Simulation summary

- S<sub>6</sub>SbTl<sub>3</sub>Y<sub>2</sub> in C2/m: r2SCAN+rVV10 unit cell volume (Z = 2) 616.8 Å³
- C4H10N2S4 in P21/c: r2SCAN+D3(BJ) unit-cell volume (Z = 2) 488.0 Å³